First-principles data

C14 Be2W was studied in DFT-r2SCAN, where its N(EF) equals 0.31 per eV per atom.